DFT results

formula & space group & system & theory & remark & result \\
\hline
orthorhombic CoYC & #47 & - & r2SCAN, quasi-harmonic to first order, at constant pressure, with the electrons' part, if any & - & C$_p$(300 K) from r2SCAN 61.5 J/(mol K) \\
tetragonal Al$_2$NiCr & #123 & - & r2SCAN, quasi-harmonic to first order, at constant pressure, with the electrons' part, if any & - & C$_p$(300 K) from r2SCAN 91.6 J/(mol K) \\
orthorhombic Sn$_2$Al$_2$Ba$_3$ & #71 & - & DFT-r2SCAN & - & entropy of lattice vibrations at 50 K 55.3 J/(mol K); entropy of lattice vibrations at 100 K 135.1 J/(mol K); entropy of lattice vibrations at 200 K 239.4 J/(mol K); entropy of lattice vibrations at 298 K 305.2 J/(mol K); entropy of lattice vibrations at 600 K 424.9 J/(mol K); entropy of lattice vibrations at 1000 K 513.1 J/(mol K) \\
antiperovskite AlSc$_3$C & #221 & - & DFT-r2SCAN & - & constant-volume heat capacity at 50 K 13.5 J/(mol K); constant-volume heat capacity at 100 K 50.5 J/(mol K); constant-volume heat capacity at 200 K 90.0 J/(mol K); constant-volume heat capacity at 298 K 106.0 J/(mol K); constant-volume heat capacity at 600 K 119.5 J/(mol K); constant-volume heat capacity at 1000 K 122.5 J/(mol K) \\
non-crystalline 43.9Ta$_2$O$_5$–56.1ZrO$_2$ (mol%) & - & - & r2SCAN+rVV10 & a learned potential made the glass & vibrational contribution to the entropy at 300 K 2.39 k_B per atom; ZPE 70.6 meV/atom \\
non-crystalline Hf$_{0.79}$Y$_{0.21}$O$_{1.676}$N$_{0.146}$ & - & - & r2SCAN+rVV10 & a learned potential made the glass & vibrational contribution to the entropy at 300 K 2.50 k_B per atom; ZPE 65.5 meV/atom \\
monoclinic Pd$_7$V$_5$ & #12 & - & PBEsol+DMFT & - & γ 42.73 mJ/(mol K²) \\
hexagonal SnPtMg$_2$ & #194 & - & DFT-r2SCAN & - & energy above the convex hull 20 meV/atom; E$_{coh}$ per atom 3.69 eV per atom; Fermi-level density of states 0.18 per eV per atom; unrenormalised electronic heat capacity coefficient 1.68 mJ/(mol K²); mass density 7.72 g cm⁻³; SOC-corrected formation energy -0.586 eV per atom \\
cubic InPdPtY (110) surface & #216 & film 4.7 angstroms in thickness & PBEsol+DMFT & - & γ 3.500 mJ/(mol K²) \\
hexagonal Al$_{12}$Pt$_7$Sr$_2$ & #174 & - & DFT-r2SCAN & - & energy above the convex hull 14 meV/atom; E$_{coh}$ per atom 5.12 eV per atom; Fermi-level density of states 0.34 per eV per atom; unrenormalised electronic heat capacity coefficient 17.0 mJ/(mol K²); mass density 8.53 g cm⁻³; SOC-corrected formation energy -0.985 eV per atom \\
HfSnSe4 & C2/m & - & r2SCAN+rVV10 & - & constant-volume heat capacity at 50 K 60.6 J/(mol K); constant-volume heat capacity at 100 K 110.4 J/(mol K); constant-volume heat capacity at 200 K 137.4 J/(mol K); constant-volume heat capacity at 298 K 144.0 J/(mol K); constant-volume heat capacity at 600 K 148.2 J/(mol K); constant-volume heat capacity at 1000 K 149.4 J/(mol K) \\
CaTi2N3 & Immm & (010) surface, 4.1 Å film & PBEsol+DMFT & - & γ 10.776 mJ/(mol K²) \\
orthorhombic lithium orthothioborate (Li$_3$BS$_3$) & #62 & - & DFT-r2SCAN & - & entropy of lattice vibrations at 50 K 12.6 J/(mol K); entropy of lattice vibrations at 100 K 42.0 J/(mol K); entropy of lattice vibrations at 200 K 105.0 J/(mol K); entropy of lattice vibrations at 298 K 156.8 J/(mol K); entropy of lattice vibrations at 600 K 264.6 J/(mol K); entropy of lattice vibrations at 1000 K 350.0 J/(mol K) \\
rhombohedral In$_2$Ag$_9$Ba & #166 & - & DFT-r2SCAN & - & energy above the convex hull 78 meV/atom; E$_{coh}$ per atom 2.81 eV per atom; Fermi-level density of states 0.35 per eV per atom; unrenormalised electronic heat capacity coefficient 10.0 mJ/(mol K²); mass density 8.78 g cm⁻³ \\
pyrite-type palladium pernitride (PdN2) & - & - & DFT-r2SCAN & - & entropy of lattice vibrations at 50 K 3.6 J/(mol K); entropy of lattice vibrations at 100 K 15.0 J/(mol K); entropy of lattice vibrations at 200 K 39.6 J/(mol K); entropy of lattice vibrations at 298 K 60.0 J/(mol K); entropy of lattice vibrations at 600 K 103.2 J/(mol K); entropy of lattice vibrations at 1000 K 138.3 J/(mol K) \\
hexagonal AlMnLa$_3$S$_7$ & #173 & - & DFT-r2SCAN & - & constant-volume heat capacity at 50 K 74 J/(mol K); constant-volume heat capacity at 100 K 169 J/(mol K); constant-volume heat capacity at 200 K 248 J/(mol K); constant-volume heat capacity at 298 K 274 J/(mol K); constant-volume heat capacity at 600 K 293 J/(mol K); constant-volume heat capacity at 1000 K 296 J/(mol K) \\